Compound  Space group  Functional  Remark  ΔH$_f$ [eV atom⁻¹]
Cd$_2$STe$_3$Zn$_2$  Pmm2  GGA-PBEsol  -  -0.4
ordered InSb$_{0.5}$As$_{0.5}$  P$\bar{4}$m2  revTPSS  doubtful: it includes the strain energy of another functional's geometry  -0.1
Cr$_2$PtRh  Pmm2  r2SCAN meta-GGA  -  -0.3
Gd$_2$O$_{10}$Th$_2$U  R$\bar{3}$m  r2SCAN meta-GGA  -  -3.9